DFT results

LaY5In6 (Immm) | r2SCAN | electron phonon coupling lambda: 0.28 | three lowest branches share of lambda: 23 % | superconducting temperature: 0.00 K | superconducting temperature anisotropic: 0.00 K | Sommerfeld coefficient with phonon enhancement: 17 mJ/(K² mol of formula units) | states of both spins at Fermi level: 0.46 per eV per atom
monoclinic Li2ZrF6 (P2_1/c) | r2SCAN shifted to the HSE06 gap | refractive index at 589 nm (along a): 1.51 | refractive index at 589 nm (along b): 1.52 | refractive index at 589 nm (perpendicular to the ab plane): 1.54
R-3m Cs2O(0001) on P63/mmc K3Bi(0001) | r2SCAN+rVV10 | work of separation: 0.16 J/m² | shortest distance across: 2.66 Å | interface dipole: -0.49 eV
Ca2Cu3ZnGe4 (P-4m2) | r2SCAN | wavelength (dip in reflectance): 520 nm | reflectance (dip in reflectance): 38 %
Ti3MoC3 (Cmcm) | r2SCAN | phonon-limited resistivity at 300 K along the best direction in r2SCAN: 31.23 μΩ cm
Ca2In4S5O3 (Cm) | r2SCAN | formation energy: -1.5 eV/atom
La6Au2NS (P2_1/c) | r2SCAN+rVV10 | quadrupole coupling size (S): 1.07 MHz | highest NQR line (S): 0.586 MHz
Y2ScIrGa3Ge2 (Amm2), Mössbauer signal from 193Ir nuclei | r2SCAN | isomer shift against Ir metal (Ir): 0.42 mm/s
CdZn3Se4 (Amm2), Zn_i defect, at the allowed chemical potentials that minimize its formation energy | r2SCAN+rVV10 with HSE06 band edges (remark: further charges may be stable) | formation energy with Fermi level in mid gap: 1.38 eV
Mg2Pd9Sn (P4/mmm), Mössbauer signal from 119Sn nuclei | r2SCAN | isomer shift against CaSnO3 or SnO2 (Sn): 1.68 mm/s | quadrupole splitting (Sn): 0.09 mm/s | field gradient Vzz (Sn): -1.13 ×10²¹ V/m² | field gradient's asymmetry (Sn): 0.00
Ca2O2Cl3 (C2/m), -3% uniaxial strain along [100], other dimensions held | r2SCAN (remark: without LO-TO splitting) | highest zone-center phonon frequency: 1158 cm-1
TiGeVO6 (P42nm), (210) surface, ending in 3 O over TiGeV, from the bulk band edges | r2SCAN+U | surface electron affinity: 5.4 eV